First-principles data

BaZnO₂ (P3₁21) by r2SCAN meta-GGA -> electron mass (in the ab plane) 0.42 m_e, electron mass (along c) 0.38 m_e
Sr₃Th₂NpN₆ (C2/m) by r2SCAN meta-GGA -> electron mass (along b) 0.37 m_e, electron mass (at 8° from a) 0.38 m_e, electron mass (at 8° from the normal to the ab plane) 0.42 m_e
BaCu(CO₃)₂ (P-1) by r2SCAN meta-GGA -> electron mass (at 8° from a) 5.8 m_e, electron mass (at 18° from the normal to the ab plane) 38 m_e
C₇H₄EuO₅P (Pna2₁) by r2SCAN+rVV10 -> electron mass (along b) 33 m_e, electron mass (along c) 42 m_e
KNiVO₄·H₂O (Pmn2₁) by r2SCAN+U -> electron mass (along c) 11 m_e, electron mass (along b) 24 m_e, electron mass (along a) 31 m_e
C₃₀H₂₄O₄P₂ (P-1) by r2SCAN+rVV10 -> electron mass (normal to the ab plane) 8.8 m_e, electron mass (at 18° from a) 14 m_e, electron mass (at 18° from the normal to the ac plane) 49 m_e
Cs₂VCl₄ (I4/mmm) by r2SCAN+U+rVV10 -> electron mass (in the ab plane) 1.1 m_e
PdAsS (Pbcn) by r2SCAN+rVV10 -> electron mass (along c) 1.1 m_e, electron mass (along b) 1.9 m_e, electron mass (along a) 3.8 m_e
TlCdFe2Br8 (P1) by r2SCAN+U+rVV10 -> electron mass (at 4° from b) 7.4 m_e, electron mass (at 7° from the normal to the ab plane) 36 m_e
HgNpVI₆ (P312) by r2SCAN+U+rVV10 -> electron mass (in the ab plane) 12 m_e, electron mass (along c) 28 m_e
PdGaTeO₆ (C2/c) by r2SCAN meta-GGA -> electron mass (at 21° from [101]) 0.52 m_e, electron mass (at 9° from [10−1]) 2.0 m_e, electron mass (along b) 2.9 m_e
MgZn2F6 (P-31m) by r2SCAN meta-GGA -> electron mass (in the ab plane) 0.49 m_e, electron mass (along c) 0.55 m_e
RbCuCl2F (I4/mcm) by r2SCAN meta-GGA -> electron mass (in the ab plane) 10 m_e, electron mass (along c) 1.1 m_e
C21H21ClSn (R3) by r2SCAN+rVV10 -> electron mass (in the ab plane) 5.6 m_e, electron mass (along c) 2.8 m_e
TaVRu₂Sb₂ (Pm) by r2SCAN meta-GGA -> electron mass (normal to the ab plane) 0.48 m_e, electron mass (along b) 0.59 m_e, electron mass (along a) 0.61 m_e
YbBr₂ (Pbca) by r2SCAN+rVV10 -> electron mass (along c) 0.26 m_e, electron mass (along a) 0.31 m_e, electron mass (along b) 0.32 m_e